SrAg2GaAl (space group P4/nmm)
functional: DFT-r2SCAN
field gradient Vzz (Sr): 1.46 ×10²¹ V/m²
field gradient's asymmetry (Sr): 0.00
quadrupole coupling size (Sr): 10.8 MHz
highest NQR line (Sr): 1.79 MHz
field gradient Vzz (Ga): -4.48 ×10²¹ V/m²
field gradient's asymmetry (Ga): 0.00